Calculated properties

At the DFT-HSE06 level, K2LiLaBr6 in P21/c shows a computed least direct gap of 5.73 eV, a computed band gap with spin-orbit coupling of 5.48 eV and a computed least direct gap with spin-orbit coupling of 5.56 eV.
At the DFT-HSE06 level, Y₂Cu₂Se in P6̄m2, #187 (keeping the Y₂Cu₂Te lattice) shows a computed band gap of 0.00 eV.
At the DFT-r2SCAN level, Cd₂(SeO₃)F₂ in Pnma, #62 (for T = 300 K) shows a cubic forces at classical thermal displacements percent of harmonic of 18, a four phonon percent of heat carrying phonons scattering of 14 and a tunnelling percent of conductivity of 19.
At the r²SCAN+rVV10 with HSE06 band edges level, β-W (100) on top of CdO (100) (remark: this method failed a lab check: a barrier's change between two metals on one substrate) shows an electron barrier of -1.46 eV and a hole barrier of 2.34 eV.
At the r²SCAN+rVV10 level, Ba₁₁GaSb₉ in Iba2, #45 shows a volume of 38.9 Å³/atom.
At the DFT-r2SCAN level, NaAuC2 in P4/mmm shows a mean Bader basin volume (Na) of 9.7 Å³, a mean Bader basin volume (Au) of 32.2 Å³ and a mean Bader basin volume (C) of 15.2 Å³.
At the DFT-PBEsol level, ordered GaP₀.₇₅As₀.₂₅ in P3m1, #156 (remark: without LO-TO splitting) shows a highest zone-center phonon of 374 cm-1.
According to DFT-r2SCAN, ScPdCu₄ in F4̄3m, #216 has a shear modulus of 53.8 GPa, a Young's modulus of 144 GPa, a Poisson ratio of 0.34, a density of 8.37 g/cm³, a hydrostatic bulk modulus of 148 GPa and a universal anisotropy index of 0.02.
At the r²SCAN+rVV10 level, BaGeSiS4 in P21/m shows an elastic constant (C44) of 12.1 GPa, an elastic constant (C55) of 19.1 GPa, an elastic constant (C66) of 7.0 GPa, an elastic constant (C15) of 0.8 GPa, an elastic constant (C25) of 4.2 GPa and an elastic constant (C35) of 14.5 GPa.
According to r²SCAN with HSE06's shift, amorphous germanium-antimony-tellurium (32 at.% Ge, 15 at.% Sb and 53 at.% Te) (remark: a learned potential made the glass; this method failed a lab check: Tauc gap, between like materials) has a computed Tauc gap of 0.485 eV.
At the DFT-r2SCAN level, Zr₂TiInO in P4/mmm, #123 shows a computed band gap of 0.00 eV.
According to DFT-r2SCAN, Na₂PdPtIn₄ in Amm2, #38 has a states at the Fermi level of 0.37 per eV per atom.
According to DFT-r2SCAN, the (103) surface plane of ScNi₂Si₂ in I4/mmm, #139 (terminated by Ni over Si) has a surface energy of 1.63 J/m2.
According to DFT-PBEsol, the (100) surface of Mo2CoNi in I4/mmm (3.7 Å film) has a largest spin moment on one atom of 0.000 μB.
At the DFT-HSE06 level, La₃Si₂O₈F in C2/c, #15 shows a computed band gap of 6.61 eV.
At the r²SCAN+rVV10 level, CuNiS₄ in C2/c, #15 shows an elastic constant (C11) of 187 GPa, an elastic constant (C12) of 26.8 GPa, an elastic constant (C13) of 27.6 GPa, an elastic constant (C22) of 15.3 GPa, an elastic constant (C23) of 19.5 GPa and an elastic constant (C33) of 198 GPa.